DFT results

We ran r2SCAN+U on CrIn₃F₆ [R3̄, rhombohedral] and found that its CV at 50 K is 86 J/(mol K), its CV at 100 K is 143 J/(mol K), its CV at 200 K is 201 J/(mol K), its CV at 298 K is 223 J/(mol K), its CV at 600 K is 242 J/(mol K) and its CV at 1000 K is 247 J/(mol K).
We ran r2SCAN on KVO₆S [P2₁2₁2₁, orthorhombic] and found that its CV at 50 K is 37.8 J/(mol K), its CV at 100 K is 76.5 J/(mol K), its CV at 200 K is 124.2 J/(mol K), its CV at 298 K is 153.9 J/(mol K), its CV at 600 K is 196.2 J/(mol K) and its CV at 1000 K is 212.4 J/(mol K).
We ran r2SCAN on CuLi₆B₄O₁₀ [P1̄, triclinic] and found that its CV at 50 K is 34 J/(mol K), its CV at 100 K is 107 J/(mol K), its CV at 200 K is 239 J/(mol K), its CV at 298 K is 326 J/(mol K), its CV at 600 K is 441 J/(mol K) and its CV at 1000 K is 489 J/(mol K).
When Tl₂TeI₂Cl₄ [I4/m, tetragonal] is calculated with r2SCAN+rVV10, the CV at 50 K is 134.1 J/(mol K), the CV at 100 K is 183.6 J/(mol K), the CV at 200 K is 211.5 J/(mol K), the CV at 298 K is 218.7 J/(mol K), the CV at 600 K is 223.2 J/(mol K) and the CV at 1000 K is 224.1 J/(mol K).
We ran r2SCAN+rVV10 on C₂H₈CaO₆P₂ [C2/c, monoclinic] and found that its CV at 50 K is 42 J/(mol K), its CV at 100 K is 99 J/(mol K), its CV at 200 K is 173 J/(mol K), its CV at 298 K is 226 J/(mol K), its CV at 600 K is 325 J/(mol K) and its CV at 1000 K is 386 J/(mol K).
When epsilon-dititanium nitride (Ti2N) [P4₂/mnm, tetragonal] is calculated with r2SCAN, the CV at 50 K is 3.9 J/(mol K), the CV at 100 K is 20.1 J/(mol K), the CV at 200 K is 45.0 J/(mol K), the CV at 298 K is 57.6 J/(mol K), the CV at 600 K is 69.6 J/(mol K) and the CV at 1000 K is 72.9 J/(mol K).
When SnIn₂S [I4̄2d, tetragonal] is calculated with r2SCAN+rVV10, the CV at 50 K is 41.2 J/(mol K), the CV at 100 K is 70.8 J/(mol K), the CV at 200 K is 90.4 J/(mol K), the CV at 298 K is 95.2 J/(mol K), the CV at 600 K is 98.8 J/(mol K) and the CV at 1000 K is 99.2 J/(mol K).
When WAlScO₆ [P3̄1c, trigonal] is calculated with r2SCAN, the CV at 50 K is 16.2 J/(mol K), the CV at 100 K is 51.3 J/(mol K), the CV at 200 K is 118.8 J/(mol K), the CV at 298 K is 159.3 J/(mol K), the CV at 600 K is 204.3 J/(mol K) and the CV at 1000 K is 216.9 J/(mol K).